Calculated properties

formula & theory & absolute c-axis piezoelectric strain coefficient d33 [pC/N] \\
\hline
wurtsalt N₂ZnZr & r²SCAN, for one domain at 0 K & 1.6 \\